* Ti₆Fe₅Ga in Immm: r2SCAN meta-GGA field gradient Vzz (Ga) 0.72 ×10²¹ V/m², field gradient's asymmetry (Ga) 0.73, quadrupole coupling size (Ga) 2.98 MHz, highest NQR line (Ga) 1.62 MHz
* Hf₂TiNbN in P4/mmm: r2SCAN meta-GGA field gradient Vzz (Hf) -21.5 ×10²¹ V/m², field gradient's asymmetry (Hf) 0.00, quadrupole coupling size (Hf) 1755 MHz, highest NQR line (Hf) 376 MHz, field gradient Vzz (Ti) -8.17 ×10²¹ V/m², field gradient's asymmetry (Ti) 0.00